DFT results

Crystal  Space group  Functional  Result
NiFeAl2S5  C2/m  r2SCAN+rVV10  total magnetic moment 0.33 μB/formula unit
W35C37  P-6m2  r2SCAN  net moment per formula unit 0.00 μB